DFT results

Cd3MgSe3Te (P3m1, no. 156); PBEsol+D3(BJ); cell volume: 225.7 Å³; number of formula units Z: 1
Cd2Hg3Se5 (R-3m, no. 166); PET-OMat-S (machine-learned potential); conventional cell volume (hexagonal axes): 727.3 Å³; number of formula units Z: 3
HfN3NbZr (I4mm, no. 107); GGA-PBEsol; unit cell volume (12 atoms): 134.8 Å³; volume per atom: 11.23 Å³
InLaPt (P-62m, no. 189); MACE-MPA-0 (machine-learned potential); unit cell volume (9 atoms): 218.9 Å³; volume per atom: 24.32 Å³
Ca3O8P2 (R-3m, no. 166); r²SCAN; cell volume V (hexagonal axes, Z = 3): 444.2 Å³
As4BGa2In (P3m1, no. 156); GFN1-xTB (tight binding); unit cell volume (8 atoms): 172.5 Å³
KLuSnO4 (Pmmn); r2SCAN+rVV10; volume of the conventional unit cell: 465.4 Å³; number of atoms in the cell: 28
O9Sr3Ta2V (P-3m1, no. 164); r2SCAN+U; cell volume V: 193.7 Å³; number of atoms in the cell: 15